Simulation summary

Calculations on monoclinic Ga₃AlN₄ [Pm] with DFT (PBE) yield a conventional cell volume of 91.82 Å³ and a number of formula units Z of 1. Calculations on rhombohedral Y₂PCl₂ [R-3m] with rev-vdW-DF2 yield a conventional cell volume (hexagonal axes) of 366.6 Å³ and a number of formula units Z of 3.